DFT results

[r²SCAN+SOC] orthorhombic Ni₆CoCr (Amm2): Co orbital moment for magnetization along the b axis = 0.073 μ_B
[HSE06+SOC] ReO3-type scandium(III) fluoride, hole carriers: peak thermoelectric power factor per relaxation time at 300 K = 37 ×10¹⁰ W/(m K² s), peak thermoelectric power factor per relaxation time at 600 K = 56 ×10¹⁰ W/(m K² s), peak thermoelectric power factor per relaxation time at 900 K = 65 ×10¹⁰ W/(m K² s)
[r²SCAN+rVV10] monoclinic SnSeS (C2/m): mean net atomic charge of Sn from Bader analysis = 1.54 e, mean net atomic charge of Se from Bader analysis = -0.68 e, mean net atomic charge of S from Bader analysis = -0.86 e
[HSE06+SOC] Cs2In3 (I4/mmm): undoped Seebeck coefficient at 300 K in the density-of-states scattering model = -313 μV/K, undoped Seebeck coefficient at 600 K in the density-of-states scattering model = -184 μV/K, undoped Seebeck coefficient at 900 K in the density-of-states scattering model = -135 μV/K
[r2SCAN] ScMnCoP2 (I-4m2): DOS at E_F = 0.47 per eV per atom
[r2SCAN] monoclinic PuSrGeO₅ (C2/c): cell volume per atom = 15.3 Å³/atom
[HSE06] tetragonal Au₄MgLa₂Si₃ (P-4m2): calculated E_gap = 0.00 eV
[r2SCAN] rhombohedral Cr₃VHf₂ (R-3m): zz component of the Hf electric-field-gradient tensor in its principal axis system = 4.21 ×10²¹ V/m², Hf quadrupolar asymmetry parameter η_Q = 0.37, magnitude of the Hf quadrupole coupling constant = 343 MHz, position of the highest-frequency peak in the hafnium NQR spectrum = 72.4 MHz, zz component of the V electric-field-gradient tensor in its principal axis system = 1.41 ×10²¹ V/m², V quadrupolar asymmetry parameter η_Q = 0.18
[r2SCAN] orthorhombic Rh₅VTi₂ (Pbam): spin polarization of the current (negative for minority spin) = 0.00 %, smallest principal plasma frequency = 2.76 eV, max. eigenvalue of the ω_p tensor = 3.17 eV, ρλ = 18.5 10⁻¹⁶ Ω m², ρλ figure of merit along the optimum axis = 16.2 10⁻¹⁶ Ω m², (ρλ)_max (worst axis) = 20.9 10⁻¹⁶ Ω m²
[HSE06] C14H10CuN6O4 (Cc): maximum absolute site-projected moment within Cu spheres = 0.77 μ_B
[r2SCAN] Mg3GaN3 (P63/mmc): cell volume per atom = 13.8 Å³/atom
[r2SCAN] triclinic Ta₄InBi₃O₁₆ (P1): Bi 6s orbital occupancy per atom = 1.8, bismuth 6s band centre (filled states only, valence band top at zero) = -7.80 eV, Bi 6p orbital occupancy per atom = 1.2, bismuth 6p band centre (filled states only, valence band top at zero) = -3.83 eV, In 5s orbital occupancy per atom = 0.5, indium 5s band centre (filled states only, valence band top at zero) = -5.27 eV
[r²SCAN shifted to the HSE06 gap] monoclinic ordered TaIrSn₀.₅Si₀.₅ (Pm): refractive index n along [010] at λ = 589 nm = 4.68, refractive index at 589 nm for light polarized at 8° to a = 4.69, refractive index (589 nm, nearly ⊥ ab plane) = 4.73
[r2SCAN] rhombohedral Ba₃Ge₂Te₆ (R-3c), (0001) facet: workfunction = 4.21 eV
[r²SCAN with hybrid band edges] amorphous Sc0.8Al0.2O1.5 on Si (remark: a learned potential made the glass; this method failed its lab check): conduction band offset of Sc₀.₈Al₀.₂O₁.₅ with respect to Si = 1.473 eV, valence band offset of Si with respect to Sc₀.₈Al₀.₂O₁.₅ = 3.447 eV
[r2SCAN] tetragonal AlFeMn₂ (P4mm): NN Fe–Al separation = 2.61 Å, NN Mn–Al separation = 2.63 Å, NN Mn–Fe separation = 2.67 Å
[r2SCAN] tetragonal Mo₆Ta (I4/mmm): Fermi-level DOS projected onto Ta 5d orbitals (per eV per Ta atom) = 0.28, Fermi-level DOS projected onto Mo 4d orbitals (per eV per Mo atom) = 0.33
[HSEsol] RuRh (P4/mmm) (remark: doubtful: it includes the strain energy of another functional's geometry): enthalpy of mixing ΔH_mix with respect to pure Fm-3m rhodium and Fm-3m ruthenium = 1.785 meV per atom
[r²SCAN+rVV10] MgPdF₆(01-12)/tetragonal ZrO₂(001) stack: separation work = 0.96 J/m2, shortest interfacial contact distance = 2.03 Å, interface dipole = 0.44 eV
[r²SCAN+SOC] BaYAgTeSe2 (Cmcm): intrinsic electrical conductivity in the a direction divided by the relaxation time at 600 K = 8.9e-05 ×10¹⁸ per Ω m s, intrinsic electrical conductivity in the a direction divided by the relaxation time at 900 K = 0.0073 ×10¹⁸ per Ω m s, conductivity-to-relaxation-time ratio (undoped, b direction, 600 K) = 1.3e-05 ×10¹⁸ per Ω m s, conductivity-to-relaxation-time ratio (undoped, b direction, 900 K) = 0.0011 ×10¹⁸ per Ω m s, conductivity-to-relaxation-time ratio (undoped, c direction, 600 K) = 4.4e-05 ×10¹⁸ per Ω m s, conductivity-to-relaxation-time ratio (undoped, c direction, 900 K) = 0.0035 ×10¹⁸ per Ω m s
[r2SCAN] tetragonal Pd₃RhSc₄ (P4/mmm): λ = 0.35, Σλ_ν/λ for the three lowest phonon branches (ν = 1–3) = 31 %, T_c = 0.00 K, anisotropic superconducting transition temperature = 0.00 K, electronic specific heat coefficient γ including electron-phonon enhancement = 16 mJ/(K² mol of formula units), spin-summed density of states at the Fermi energy = 0.61 per eV per atom
[r2SCAN] aluminium nitride (AlN), Vac_N–Ga_Al center: pair binding energy (> 0 is attractive) for Ga_Al (q = 0) + Vac_N (q = +3) ⇌ (Ga_Al-Vac_N) (q = +3) = 0.42 eV, pair binding energy (> 0 is attractive) for Ga_Al (q = 0) + Vac_N (q = +2) ⇌ (Ga_Al-Vac_N) (q = +2) = 0.41 eV, pair binding energy (> 0 is attractive) for Ga_Al (q = 0) + Vac_N (q = +1) ⇌ (Ga_Al-Vac_N) (q = +1) = 0.53 eV, pair binding energy (> 0 is attractive) for Ga_Al (q = 0) + Vac_N (q = 0) ⇌ (Ga_Al-Vac_N) (q = 0) = 0.72 eV, pair binding energy (> 0 is attractive) for Ga_Al (q = 0) + Vac_N (q = -1) ⇌ (Ga_Al-Vac_N) (q = -1) = 1.04 eV, pair binding energy (> 0 is attractive) for Ga_Al (q = 0) + Vac_N (q = -2) ⇌ (Ga_Al-Vac_N) (q = -2) = 1.16 eV
[r²SCAN+rVV10] orthorhombic C₁₀H₅N₃O₂ (Pna2₁): cell volume per atom = 10.4 Å³/atom
[PBEsol] trigonal ordered Mg₀.₁₂₅Cd₀.₈₇₅O (P3m1): lowest Γ-point phonon frequency excluding acoustic modes (imaginary reported as negative) = 44.66 1/cm, isotropic average of the lattice thermal conductivity tensor at 300 K = 6.517 W m-1 K-1, κ_L (⊥ c, 300 K) = 5.897 W m-1 K-1, lattice thermal conductivity in the c direction at 300 K = 7.757 W m-1 K-1, average lattice thermal conductivity of the isotopically pure crystal at 300 K = 6.674 W m-1 K-1